Calculated properties

With DFT-r2SCAN, we obtain for CuGaSnS4 [I-4] an energy above hull of 32 meV/atom, a cohesive energy of 3.70 eV/atom, a density of 4.10 g/cm³ and a formation energy with spin-orbit coupling of -0.584 eV/atom.
With r²SCAN+rVV10, we obtain for Rb2K3InI6 [C2/m] an energy above hull of 16 meV/atom, a cohesive energy of 2.80 eV/atom, a density of 3.61 g/cm³ and a formation energy with spin-orbit coupling of -1.472 eV/atom.
With r²SCAN+rVV10, we obtain for C4H10Cl3N2O2U [P-1] an energy above hull of 238 meV/atom, a cohesive energy of 4.35 eV/atom, a density of 2.77 g/cm³ and a formation energy with spin-orbit coupling of -0.736 eV/atom.
With DFT-r2SCAN, we obtain for RbFe2S3 [Cmcm] an energy above hull of 0.0 meV/atom, a cohesive energy of 4.09 eV/atom and a density of 3.35 g/cm³.
Calculations on ordered SnTe0.25S0.75 [Pmn2_1] with r²SCAN+rVV10 yield an energy above hull of 88 meV/atom, a cohesive energy of 3.57 eV/atom, a density of 5.18 g/cm³ and a formation energy with spin-orbit coupling of -0.363 eV/atom.
With r²SCAN+U, we obtain for AlVSbO6 [P4_2nm] an energy above hull of 0.0 meV/atom, a density of 5.42 g/cm³ and a formation energy with spin-orbit coupling of -2.439 eV/atom.
With r²SCAN+rVV10, we obtain for Cs2PaOBr5 [I4mm] an energy above hull of 27 meV/atom, a cohesive energy of 4.25 eV/atom, a density of 4.72 g/cm³ and a formation energy with spin-orbit coupling of -2.181 eV/atom.
With DFT-r2SCAN, we obtain for Li6AmO6 [R-3m] an energy above hull of 4 meV/atom, a cohesive energy of 4.38 eV/atom, a density of 4.33 g/cm³ and a formation energy with spin-orbit coupling of -2.234 eV/atom.
Calculations on Pb5PoS4 [Immm] with r²SCAN+rVV10 yield an energy above hull of 53 meV/atom, a cohesive energy of 3.58 eV/atom, a density of 8.07 g/cm³ and a formation energy with spin-orbit coupling of -0.437 eV/atom.
Calculations on Ag3AuS2 [R32] with DFT-r2SCAN yield an energy above hull of 15 meV/atom, a cohesive energy of 3.11 eV/atom, a density of 6.81 g/cm³ and a formation energy with spin-orbit coupling of -0.111 eV/atom. In experiments on Ag3AuS2 (uytenbogaardtite, R-3c), the density is 8.45 g/cm³ (calculated from cell, X-ray).
With DFT-r2SCAN, we obtain for CaPtV2O8 [P-3m1] an energy above hull of 82 meV/atom, a cohesive energy of 5.51 eV/atom, a density of 4.59 g/cm³ and a formation energy with spin-orbit coupling of -2.197 eV/atom.
Calculations on Na6MnO4 [P63mc] with r²SCAN+U yield an energy above hull of 14 meV/atom and a density of 2.88 g/cm³.
Calculations on Tl2Sc2HfTe6 [C2/m] with r²SCAN+rVV10 yield an energy above hull of 16 meV/atom, a cohesive energy of 4.20 eV/atom, a density of 6.63 g/cm³ and a formation energy with spin-orbit coupling of -1.006 eV/atom.
Calculations on CsCaSbI6 [P312] with r²SCAN+rVV10 yield an energy above hull of 63 meV/atom, a cohesive energy of 2.76 eV/atom, a density of 3.95 g/cm³ and a formation energy with spin-orbit coupling of -1.128 eV/atom.
With r²SCAN+rVV10, we obtain for (NO2)ClO4 [C2/c] an energy above hull of 123 meV/atom, a cohesive energy of 2.92 eV/atom and a density of 2.39 g/cm³. When it is measured, the density is 2.2 g/cm³ (solid, single crystal).
With DFT-r2SCAN, we obtain for KPaTiO5 [C2/c] an energy above hull of 34 meV/atom, a cohesive energy of 6.60 eV/atom, a density of 4.92 g/cm³ and a formation energy with spin-orbit coupling of -3.355 eV/atom.
With DFT-r2SCAN, we obtain for LiHC2O2 [P-1] an energy above hull of 159 meV/atom, a cohesive energy of 5.25 eV/atom and a density of 1.82 g/cm³.
With DFT-r2SCAN, we obtain for Ba4Zr3TiO12 [P4/mmm] an energy above hull of 12 meV/atom, a cohesive energy of 6.74 eV/atom and a density of 6.14 g/cm³.
With r²SCAN+rVV10, we obtain for Fr4Ca3Br10 [I4/mmm] an energy above hull of 2 meV/atom, a density of 4.60 g/cm³ and a formation energy with spin-orbit coupling of -2.205 eV/atom.
With r²SCAN+rVV10, we obtain for Rb2Li2TiS4 [P42/mcm] an energy above hull of 0.0 meV/atom, a cohesive energy of 4.05 eV/atom and a density of 2.69 g/cm³.
Calculations on Ba3MgSb2O9 [P-3m1] with DFT-r2SCAN yield an energy above hull of 7 meV/atom, a cohesive energy of 5.09 eV/atom, a density of 6.68 g/cm³ and a formation energy with spin-orbit coupling of -2.521 eV/atom.
With DFT-r2SCAN, we obtain for MgIn2IrO6 [R3] an energy above hull of 98 meV/atom, a cohesive energy of 4.77 eV/atom, a density of 7.76 g/cm³ and a formation energy with spin-orbit coupling of -1.720 eV/atom.
Calculations on Li4SnIrO6 [C2] with DFT-r2SCAN yield an energy above hull of 22 meV/atom, a cohesive energy of 4.60 eV/atom, a density of 6.25 g/cm³ and a formation energy with spin-orbit coupling of -1.796 eV/atom.
With DFT-r2SCAN, we obtain for TlPaSiO5 [C2/c] an energy above hull of 52 meV/atom, a cohesive energy of 6.35 eV/atom, a density of 7.03 g/cm³ and a formation energy with spin-orbit coupling of -2.926 eV/atom.